First-principles data

Crystal	Symmetry	Method	Result
K2BeF4	Pnma	r2SCAN	mean Bader effective charge QB of K 0.90 e; mean Bader effective charge QB of Be 1.77 e; mean Bader effective charge QB of F -0.89 e
ZrTa5Mo6	Immm	r2SCAN	mean Bader effective charge QB of Zr 1.15 e; mean Bader effective charge QB of Ta 0.52 e; mean Bader effective charge QB of Mo -0.62 e
YAgO	Cmce, orthorhombic	r2SCAN	mean Bader effective charge QB of Ag -0.63 e; mean Bader effective charge QB of Y 2.08 e; mean Bader effective charge QB of O -1.45 e
Zr6NS	R32, rhombohedral	r2SCAN	mean Bader effective charge QB of Zr 0.67 e; mean Bader effective charge QB of N -2.02 e; mean Bader effective charge QB of S -2.01 e
Mn2Ta9S6	P-62m, hexagonal	r2SCAN	mean Bader effective charge QB of Mn -1.13 e; mean Bader effective charge QB of Ta 1.02 e; mean Bader effective charge QB of S -1.15 e
Rb2HgPdI6	I4/mmm, tetragonal	r2SCAN+rVV10	mean Bader effective charge QB of Rb 0.88 e; mean Bader effective charge QB of Hg 0.36 e; mean Bader effective charge QB of Pd 0.19 e; mean Bader effective charge QB of I -0.38 e
Rb3PuBr7	Cm, monoclinic	r2SCAN+U	mean Bader effective charge QB of Rb 0.88 e; mean Bader effective charge QB of Pu 2.11 e; mean Bader effective charge QB of Br -0.68 e
CsNp2F8	C2/m, monoclinic	r2SCAN+U	mean Bader effective charge QB of Cs 0.94 e; mean Bader effective charge QB of Np 2.66 e; mean Bader effective charge QB of F -0.78 e
SrNiPtGa2	P4/nmm, tetragonal	r2SCAN	mean Bader effective charge QB of Sr 1.41 e; mean Bader effective charge QB of Ni -0.48 e; mean Bader effective charge QB of Pt -1.43 e; mean Bader effective charge QB of Ga 0.25 e
LaZrTe3	C2/m, monoclinic	r2SCAN+rVV10	mean Bader effective charge QB of La 1.64 e; mean Bader effective charge QB of Zr 1.60 e; mean Bader effective charge QB of Te -1.08 e
Ti3MoRh2	P4/mmm, tetragonal	r2SCAN	mean Bader effective charge QB of Ti 1.33 e; mean Bader effective charge QB of Mo -1.10 e; mean Bader effective charge QB of Rh -1.44 e
Sr2LaAl2Sb4	C2/m, monoclinic	r2SCAN+rVV10	mean Bader effective charge QB of Sr 1.42 e; mean Bader effective charge QB of La 1.50 e; mean Bader effective charge QB of Al 1.39 e; mean Bader effective charge QB of Sb -1.78 e